First-principles data

In3SbS6 [P21/m], positive charge carriers (holes) by r2SCAN+SOC => Seebeck coefficient S at T = 300 K and doping concentration 1e+18 cm⁻³ 622 uV/K, Seebeck coefficient S at T = 300 K and doping concentration 1e+19 cm⁻³ 424 uV/K, Seebeck coefficient S at T = 300 K and doping concentration 1e+20 cm⁻³ 227 uV/K, Seebeck coefficient S at T = 300 K and doping concentration 1e+21 cm⁻³ 67 uV/K
VGe2 (vanadium digermanide) [P6222] by r2SCAN => F_vib(50 K) 36 meV atom⁻¹, F_vib(100 K) 34 meV atom⁻¹, F_vib(200 K) 19 meV atom⁻¹, F_vib(298 K) -6 meV atom⁻¹, F_vib(600 K) -125 meV atom⁻¹, F_vib(1000 K) -343 meV atom⁻¹
Ag2In2SnS6 [C2/m] by r2SCAN => CBM effective mass 0.66 m_0
SrTiO3/Ca0.5Pb0.5Hf0.5Ge0.5O3 interface, (001) orientation, at the in-plane lattice constant of SrTiO3 by a dielectric-dependent hybrid+SOC => valence band step from Ca0.5Pb0.5Hf0.5Ge0.5O3 to SrTiO3 -0.852 eV, calculated energy gap of SrTiO3 3.447 eV, calculated energy gap of Ca0.5Pb0.5Hf0.5Ge0.5O3 4.424 eV
Sr6Pt(CN2)2N3 [P21212] by r2SCAN => principal EFG component Vzz at the C site -3.81 ×10²¹ V/m², asymmetry parameter of the electric field gradient at C 0.04
Sc4Ni2ZnGa [R-3m] by r2SCAN => bulk modulus B 100 GPa
BaMgCuAs2 [I-4m2] by r2SCAN => NN Cu–As separation 2.58 Å, NN Mg–As separation 2.58 Å, NN Ba–As separation 3.46 Å
L12 MnNi3 [Pm-3m], +1.6% equibiaxial strain in (001), other strain components zero by HSE12s (remark: doubtful) => lowest optical phonon frequency at Γ (imaginary shown as negative) 180.4 cm^-1
Tl2AgCrI6 [R3] by r2SCAN+U+rVV10 => heat of formation -0.5 eV atom⁻¹
Cs2KYAs2 [Ibam] by r2SCAN+rVV10 => electron density-of-states effective mass 0.47 m_0, effective density of states in the conduction band at 300 K 8e+18 per cm³, energy separation between the two lowest conduction bands 0.00 eV, hole effective mass 1.3 m_0, effective hole mass for density of states calculations 2.4 m_0, effective density of states in the valence band at 300 K 9.4e+19 per cm³
In2O3(100) [Ia-3] on top of ZnAl2S4(100) [Fd-3m] by r2SCAN+rVV10 with HSE06 band edges => valence band step from ZnAl2S4 to In2O3 -1.47 eV, conduction band step from ZnAl2S4 to In2O3 -2.28 eV
NiIr4CuGa2 [P4/mmm] by r2SCAN => occupation n_3d per Ni atom 8.6, occupied Ni 3d band centre relative to EF -2.65 eV, occupation n_5d per Ir atom 8.1, occupied Ir 5d band centre relative to EF -3.00 eV, occupation n_3d per Cu atom 9.7, occupied Cu 3d band centre relative to EF -2.64 eV
HfTaGaC [P-3m1] by HSE06 => lowest optical phonon frequency at Γ (imaginary shown as negative) 59.55 cm^-1
HoCoAl2 [Cmcm] by r2SCAN => G 51 GPa, Young's modulus of elasticity 129 GPa
ordered Mg0.5Zn0.5S [P3m1] by r2SCAN => absolute value of the nuclear quadrupole coupling constant of zinc 1.52 MHz, highest-frequency Zn NQR line 0.456 MHz
InCrI6 [C2] by r2SCAN+U+rVV10 => intralayer electron effective mass 7.1 m_0, electron density-of-states effective mass 9.0 m_0, effective density of states in the conduction band at 300 K 6.8e+20 per cm³, energy offset of the next same-spin conduction band 0.01 eV, hole effective mass 1.5 m_0, in-plane hole effective mass m*h,∥ 1.9 m_0